Computed values

crystal	space group	measured	method	total (electronic + ionic) dielectric constant
SrGe2O5	Cmce	-	r2SCAN	15.8
KNaCdS2	I-4m2	-	r2SCAN+D3(BJ)	14.7
phenacite (beryllium silicate)	-	static permittivity = 6.21 (phenacite, single crystal, at 1 MHz, average over directions, two-terminal with edge corrections)	r2SCAN+D3	5.9
A-site-ordered perovskite NdCu3Fe4O12	-	-	r2SCAN+U and HSE06	21.2
BaSrCa3Te5	Cm	-	PBEsol	12.8
CaMg2Se3	Immm	-	SG4	17.6
BaCdB2O5	C2	-	PBEsol	9.8
TiVO3	R-3	-	PBEsol+U	24.9